DFT results

compound	space group	experiment	functional	result
Zn3Y2Si	Pmm2	-	r2SCAN	energy above hull 28 meV/atom; cohesive energy 3.45 eV/atom; states at Fermi level 0.53 per eV per atom; unenhanced Sommerfeld coefficient 7.50 mJ/(mol K²); density 5.57 g/cm³
Bi2SnPd8	C2/m	-	r2SCAN	energy above hull 30 meV/atom; cohesive energy 4.01 eV/atom; states at Fermi level 0.40 per eV per atom; unenhanced Sommerfeld coefficient 10.4 mJ/(mol K²); density 12.04 g/cm³; formation energy with spin-orbit coupling -0.278 eV/atom
Cr4YC4	I4/m	-	r2SCAN	energy above hull 0.0 meV/atom; cohesive energy 5.57 eV/atom; states at Fermi level 0.55 per eV per atom; unenhanced Sommerfeld coefficient 11.61 mJ/(mol K²); density 5.89 g/cm³
Pt4PdLa7	Cm	-	r2SCAN	energy above hull 37 meV/atom; cohesive energy 5.52 eV/atom; states at Fermi level 0.78 per eV per atom; unenhanced Sommerfeld coefficient 22.1 mJ/(mol K²); density 8.66 g/cm³; formation energy with spin-orbit coupling -0.967 eV/atom
Mn3ZrP2	C2/m	-	r2SCAN	energy above hull 68 meV/atom; cohesive energy 4.47 eV/atom; states at Fermi level 0.42 per eV per atom; unenhanced Sommerfeld coefficient 6.00 mJ/(mol K²); density 6.48 g/cm³
Ta2Co3Si	P63/mmc	-	r2SCAN	energy above hull 14 meV/atom; cohesive energy 6.19 eV/atom; states at Fermi level 0.91 per eV per atom; unenhanced Sommerfeld coefficient 12.96 mJ/(mol K²); density 12.55 g/cm³; formation energy with spin-orbit coupling -0.402 eV/atom
In6MgBa2	P-3m1	-	r2SCAN	energy above hull 59 meV/atom; cohesive energy 2.71 eV/atom; states at Fermi level 0.44 per eV per atom; unenhanced Sommerfeld coefficient 9.45 mJ/(mol K²); density 6.12 g/cm³
CaY2Cu4Ga2	C2/m	-	r2SCAN	energy above hull 51 meV/atom; cohesive energy 3.88 eV/atom; states at Fermi level 0.52 per eV per atom; unenhanced Sommerfeld coefficient 11.07 mJ/(mol K²); density 5.91 g/cm³
Pt2SrBa2	C2/m	-	r2SCAN	energy above hull 59 meV/atom; cohesive energy 4.18 eV/atom; states at Fermi level 0.41 per eV per atom; unenhanced Sommerfeld coefficient 4.80 mJ/(mol K²); density 7.22 g/cm³; formation energy with spin-orbit coupling -0.685 eV/atom
LaBa2F8	I4/mmm	-	r2SCAN	energy above hull 54 meV/atom; cohesive energy 5.25 eV/atom; states at Fermi level 0.50 per eV per atom; unenhanced Sommerfeld coefficient 12.9 mJ/(mol K²); density 5.52 g/cm³
PdNi3Se6	R3	-	r2SCAN	energy above hull 60 meV/atom; cohesive energy 3.62 eV/atom; states at Fermi level 0.45 per eV per atom; unenhanced Sommerfeld coefficient 10.7 mJ/(mol K²); density 6.91 g/cm³
Al2ZnIr2NiHf3	Amm2	-	r2SCAN	energy above hull 16 meV/atom; cohesive energy 6.01 eV/atom; states at Fermi level 0.53 per eV per atom; unenhanced Sommerfeld coefficient 11.34 mJ/(mol K²); density 12.4 g/cm³; formation energy with spin-orbit coupling -0.827 eV/atom
Ti3Au4Al2	P-3m1	-	r2SCAN	energy above hull 85 meV/atom; cohesive energy 4.33 eV/atom; states at Fermi level 0.43 per eV per atom; unenhanced Sommerfeld coefficient 9.18 mJ/(mol K²); density 10.95 g/cm³; formation energy with spin-orbit coupling -0.477 eV/atom
YCu3V4O12	C2/m	-	r²SCAN+U	energy above hull 41 meV/atom; states at Fermi level 0.12 per eV per atom; unenhanced Sommerfeld coefficient 5.6 mJ/(mol K²); density 5.74 g/cm³
In3Au4Ca2	Cmce	-	r2SCAN	energy above hull 44 meV/atom; cohesive energy 3.38 eV/atom; states at Fermi level 0.39 per eV per atom; unenhanced Sommerfeld coefficient 8.19 mJ/(mol K²); density 9.92 g/cm³; formation energy with spin-orbit coupling -0.601 eV/atom
Ga9Pd3Sr2	C2/c	-	r2SCAN	energy above hull 44 meV/atom; cohesive energy 3.51 eV/atom; states at Fermi level 0.19 per eV per atom; unenhanced Sommerfeld coefficient 6.3 mJ/(mol K²); density 7.37 g/cm³
Fe2TaHf	P4/mmm	-	r2SCAN	energy above hull 103 meV/atom; cohesive energy 6.00 eV/atom; states at Fermi level 0.59 per eV per atom; unenhanced Sommerfeld coefficient 5.56 mJ/(mol K²); density 13.12 g/cm³; formation energy with spin-orbit coupling -0.106 eV/atom
V2AlSe4	Fd-3m	-	r2SCAN	energy above hull 31 meV/atom; cohesive energy 4.29 eV/atom; states at Fermi level 0.75 per eV per atom; unenhanced Sommerfeld coefficient 12.39 mJ/(mol K²); density 4.95 g/cm³
Cu7As	Pmmn	Cu7As (algodonite, orthorhombic): density = 8.6 g/cm³	r²SCAN+rVV10	energy above hull 40 meV/atom; cohesive energy 3.96 eV/atom; states at Fermi level 0.30 per eV per atom; unenhanced Sommerfeld coefficient 5.76 mJ/(mol K²); density 8.63 g/cm³
Ti2Co3Sn2	R3m	-	r2SCAN	energy above hull 23 meV/atom; cohesive energy 4.64 eV/atom; states at Fermi level 0.67 per eV per atom; unenhanced Sommerfeld coefficient 10.99 mJ/(mol K²); density 7.98 g/cm³; formation energy with spin-orbit coupling -0.349 eV/atom
Zn4AuPt3Sr2	P-4m2	-	r2SCAN	energy above hull 23 meV/atom; cohesive energy 3.70 eV/atom; states at Fermi level 0.33 per eV per atom; unenhanced Sommerfeld coefficient 7.9 mJ/(mol K²); density 10.17 g/cm³; formation energy with spin-orbit coupling -0.675 eV/atom
Cu5Si (pentacopper silicide)	Cm	Cu5Si (cubic, P4332): density = 7.9 g/cm³	r2SCAN	energy above hull 53 meV/atom; cohesive energy 4.04 eV/atom; states at Fermi level 0.30 per eV per atom; unenhanced Sommerfeld coefficient 4.20 mJ/(mol K²); density 8.26 g/cm³
SnRhPt2	P4/mmm	-	r2SCAN	energy above hull 0.0 meV/atom; cohesive energy 5.40 eV/atom; states at Fermi level 0.65 per eV per atom; unenhanced Sommerfeld coefficient 6.12 mJ/(mol K²); density 16.03 g/cm³; formation energy with spin-orbit coupling -0.362 eV/atom
Mn2CrV	P4/mmm	-	r2SCAN	energy above hull 0.0 meV/atom; cohesive energy 3.79 eV/atom; states at Fermi level 0.31 per eV per atom; unenhanced Sommerfeld coefficient 2.88 mJ/(mol K²); density 6.39 g/cm³